Simulation summary

Q: What does r²SCAN give for Sr4SO3 [Pm-3m] (remark: doubtful: it includes the strain energy of another functional's geometry)?
A: The energy of mixing from SrO and SrS in the Fm-3m structure is 229.9 meV/atom.